DFT results

crystal & space group & theory & result \\
\hline
BC8 Sn & - & PET-OMAD-S (machine-learned potential) & unit cell volume (16 atoms) 501.0 Å³ \\
orthorhombic Ag2PbSe2Te & #36 & PET-OMat-S (machine-learned potential) & unit cell volume (24 atoms) 756.8 Å³ \\
orthorhombic NaBiS2 & #43 & GGA-PBE & unit-cell volume 782.9 Å³; number of atoms in the cell 32; volume per atom 24.46 Å³ \\
InGe2SbSe5 & P3m1 & optPBE-vdW & unit-cell volume 240.1 Å³; number of atoms in the cell 9; volume per atom 26.68 Å³ \\